According to SevenNet-l3i5 (machine-learned potential), CsTiICl₂ (space group P4/mmm, No. 123) has a volume of the conventional unit cell (Z = 1) of 159.1 Å³.
According to vdW-DF-cx, SrPt₃Ag₂ (space group P6/mmm, No. 191) has a conventional cell volume of 115.9 Å³, a number of atoms in the cell of 6 and a volume per atom of 19.31 Å³.
According to DFT-r2SCAN, KPt₂B₂H (space group P4/mmm, No. 123) has a volume of the unit cell (12 atoms) of 186.0 Å³ and a volume per atom of 15.50 Å³.
At the DFT-r2SCAN level, Lu₂YZrN₄ (space group P4/mmm, No. 123) shows a volume of the conventional unit cell of 105.8 Å³ and a number of formula units Z of 1.